DFT results

Q: What does MACE-MPA-0 (machine-learned potential) give for NiPdO2 (R-3m, rhombohedral)?
A: The conventional cell volume (hexagonal axes) is 137.2 Å³ and the number of atoms in the cell is 12.

Task: estimate the r2SCAN+rVV10 result for AgKRbBr3 (P2_1/m, monoclinic).
Answer: conventional cell volume 418.4 Å³ and number of atoms in the cell 12

Q: What does rVV10 give for Bi2Sb4STe8 (Cm)?
A: The conventional cell volume is 1014 Å³ and the number of atoms in the cell is 30.

Q: What does DFT-PBEsol give for NaICl2 (C2/c, monoclinic)?
A: The conventional cell volume (16 atoms) is 479.8 Å³.

Task: estimate the HSE06+D3(BJ) result for ZrSHCl (R3m, rhombohedral).
Answer: conventional cell volume (hexagonal axes) 192.7 Å³ and number of formula units Z 3

Task: estimate the DFT-PBEsol result for Ti2HfC2N (P3m1, trigonal).
Answer: conventional cell volume 62.94 Å³ and number of formula units Z 1

Q: What does PET-OMAD-S (machine-learned potential) give for InBPAs (R3m)?
A: The conventional cell volume (hexagonal axes, 12 atoms) is 214.9 Å³ and the volume per atom is 17.91 Å³.

Task: estimate the r2SCAN+rVV10 result for tetragonal WO3 (P4/ncc).
Answer: conventional cell volume 212.7 Å³, number of formula units Z 4 and volume per atom 13.29 Å³